Computed values

Sn3As2Se6 in P-3 by HSE06 (remark: doubtful: it includes the strain energy of another functional's geometry) -> enthalpy of formation -0.2 eV/atom
amorphous Co-B-Ni-Si alloy (31 at.% B, 29 at.% Ni and 8 at.% Si, balance Co) by r2SCAN (remark: a learned potential made the glass) -> mass density ρ_m 7.570 g/cm3, mean coordination 11.465, average bond length d_avg 2.326 Å, per-atom formation energy -0.130 eV/atom
LaYAl in P-6m2 by r2SCAN -> lanthanum electric field gradient (V_zz) 10.2 ×10²¹ V/m², EFG asymmetry (La) 0.00, abs(C_Q) for La 50.9 MHz, highest nuclear quadrupole resonance frequency of lanthanum 10.9 MHz
SrAgTeBr in R-3m by r²SCAN+rVV10 -> energy separation between the two highest valence bands 0.00 eV
plutonium(III) oxysulfide (Pu2O2S) in P-3m1 by r2SCAN -> K_0 104 GPa
YRuO4 in P21/c by r²SCAN and HSE06 -> largest ω_LO among the polar modes 779 cm^-1
ScNiC2 in P4/nmm by r2SCAN -> modulus of rigidity (G) 100 GPa, elastic modulus (E) 257 GPa
LiMgSbO4 in P4122 by r²SCAN+rVV10 -> enthalpy of formation -2.2 eV/atom
NH4AgWS4 in I-4 by r²SCAN+rVV10 -> silver electric field gradient (V_zz) -5.78 ×10²¹ V/m², EFG asymmetry (Ag) 0.00, tungsten electric field gradient (V_zz) 5.64 ×10²¹ V/m², EFG asymmetry (W) 0.00, nitrogen electric field gradient (V_zz) 0.012 ×10²¹ V/m², EFG asymmetry (N) 0.00
C8H4N2S2 in P21/c by r²SCAN+rVV10 -> electron density-of-states effective mass 14 m_e, 300 K effective density of conduction-band states N_C 1.2e+21 cm⁻³, ΔE to next CB 0.00 eV, effective mass of a hole (m*_h) 2.9 m_e, valence band DOS mass 4.3 m_e, N_v at 300 K 2.2e+20 cm⁻³
Sr2CuF6 in Cmce by r2SCAN -> root-mean-square displacement of Sr along one axis at 0 K 0.040 Å, root-mean-square displacement of Cu along one axis at 0 K 0.044 Å, root-mean-square displacement of F along one axis at 0 K 0.068 Å
C9H11CdCl2NO6 in P-1 by r2SCAN -> r²SCAN energy gap without spin-orbit interaction 3.33 eV
a-Al-Hf-Mg-O (cation ratio Al:Hf:Mg = 62:24:14) by r²SCAN+rVV10 (remark: a learned potential made the glass; this method failed its lab check; its conductivities tend to be low) -> Allen–Feldman κ at 600 K 1.32 W/(m K)
Ni12Pt12Si22BAs in P1 by r2SCAN -> enthalpy of formation -0.5 eV/atom
Rb2NaTlF6 in C2/m by r2SCAN -> hull distance 0.0 meV/atom, cohesive energy 3.67 eV/atom, mass per unit volume 5.00 g/cm3, formation energy E_f calculated with spin–orbit coupling (SOC) -2.662 eV/atom
MnCo3Ga2 in Cmmm by r2SCAN -> C11 298 GPa, C12 70.3 GPa, C13 131 GPa, C22 321 GPa, C23 142 GPa, C33 218 GPa